First-principles data

When Sc5Al2N7 (R-3m) (+1% biaxial strain in the (0001) plane) is calculated with GGA-PBEsol, the energy relative to the unstrained structure is 3.347 meV/atom and the average in-plane stress (tensile positive) is 5.101 GPa.